crystal & symmetry & theory & remark & result \\
\hline
Al₄PAs₂Sb & I4̄2m & GFN1-xTB (tight binding) & - & unit cell volume 356.5 Å³; number of atoms in the cell 16; volume per atom 22.28 Å³ \\
CdGeN₂ & I4̄m2 & PBEsol & - & unit cell volume (Z = 2) 160.3 Å³; volume per atom 20.03 Å³ \\
Cu7In & Fm-3m & r2SCAN & - & unit cell volume 406.1 Å³; number of formula units Z 4; volume per atom 12.69 Å³ \\
Li₄Ge₂I₇Br & Pm & r2SCAN & - & unit cell volume 438.8 Å³; number of formula units Z 1 \\
Fe-Co-Zn compound FeCo₂Zn₃ & Cmmm & PET-OMat-S (machine-learned potential) & - & unit cell volume (12 atoms) 148.9 Å³ \\
TcMn2C & Cmcm & r2SCAN & - & unit cell volume 173.8 Å³; number of atoms in the cell 16; volume per atom 10.86 Å³ \\
GaAgSiS₄ & I222 & HSEsol & - & unit cell volume 318.4 Å³; number of formula units Z 2 \\
ZrNiSi2 & Pmn21 & PBEsol & - & unit cell volume (Z = 2) 112.3 Å³ \\
CaPdAgSi₂ (calcium palladium silver silicide) & I4̄m2 & LAK & - & unit cell volume 187.9 Å³; number of atoms in the cell 10; volume per atom 18.79 Å³ \\
InGa₃P₄ (indium gallium phosphide) & P4̄m2 & GFN1-xTB (tight binding) & - & unit cell volume (8 atoms) 185.2 Å³ \\
GeTe & F-43m & rev-vdW-DF2 & - & unit cell volume (8 atoms) 303.3 Å³; volume per atom 37.92 Å³ \\
BAlN2 & P3m1 & PBEsol & - & unit cell volume (Z = 1) 32.81 Å³; volume per atom 8.203 Å³ \\
MgTiF₆ (magnesium titanium fluoride) & Fm3̄m & SOGGA & - & unit cell volume 455.2 Å³; number of atoms in the cell 32; volume per atom 14.22 Å³ \\
PbTlI₂Br & P4/mmm & MACE-MPA-0 (machine-learned potential) & - & unit cell volume 238.9 Å³; number of atoms in the cell 5 \\
WTaSi₂C₄ & P3m1 & PBEsol & - & unit cell volume 93.96 Å³; number of formula units Z 1 \\
FeBa₂O₃Br & P4/nmm & r2SCAN+U+rVV10 & - & unit cell volume (Z = 2) 260.1 Å³; volume per atom 18.58 Å³ \\
Ta-V-Ni compound TaVNi₆ & Cmmm & PBEsol & - & unit cell volume 181.8 Å³; number of atoms in the cell 16; volume per atom 11.36 Å³ \\
BaHgSe₂ (barium mercury selenide) & Pmc2₁ & r2SCAN+rVV10 & - & unit cell volume (Z = 4) 496.2 Å³ \\
Hf2AuAl & I4/mmm & LDA & - & unit cell volume 142.9 Å³; number of atoms in the cell 8; volume per atom 17.86 Å³ \\
KNa₃H₄ (potassium sodium hydride) & Pm3̄m & r2SCAN & - & unit cell volume 130.1 Å³; number of formula units Z 1; volume per atom 16.26 Å³ \\
K4Be4AsP3 & Imm2 & HSE06 & - & unit cell volume 509.7 Å³; number of formula units Z 2 \\
Ti₂SiGe & Pmmm & PBE & - & unit cell volume 62.46 Å³; number of formula units Z 1; volume per atom 15.62 Å³ \\
RbCaHfF₇ (rubidium calcium hafnium fluoride) & Cmcm & r2SCAN & - & unit cell volume 649.6 Å³; number of atoms in the cell 40; volume per atom 16.24 Å³ \\
AgVTeO5 & P21/c & r2SCAN+U & - & unit cell volume (32 atoms) 445.4 Å³; volume per atom 13.92 Å³ \\
Hf₄Te₅S₃ & Cm & r2SCAN+D3(BJ) & - & unit cell volume 676.5 Å³; number of formula units Z 2; volume per atom 28.19 Å³ \\
FeNi2B3 & C2/m & PET-OMat-S (machine-learned potential) & - & unit cell volume 191.1 Å³; number of formula units Z 4; volume per atom 7.964 Å³ \\
fcc Ni & - & PET-OMat-S (machine-learned potential) & - & unit cell volume (4 atoms) 43.06 Å³; volume per atom 10.76 Å³ \\
ScNbCo2Si2 & Pmn21 & r2SCAN & - & unit cell volume 166.0 Å³; number of atoms in the cell 12 \\
Sr₂ZrMnO₆ (strontium zirconium manganese oxide) & Fm3̄m & HSE06 & not the ground state & unit cell volume 491.4 Å³; number of atoms in the cell 40 \\
Li-Ni-In compound LiNiIn₄ & I4/mcm & PBE & - & unit cell volume 496.1 Å³; number of atoms in the cell 24; volume per atom 20.67 Å³ \\
RbAuO & I4/mmm & PBE & - & unit cell volume (Z = 8) 608.9 Å³ \\
ZrV₂O₄ (zirconium vanadium oxide) & Cmmm & r2SCAN+U & - & unit cell volume (14 atoms) 165.8 Å³ \\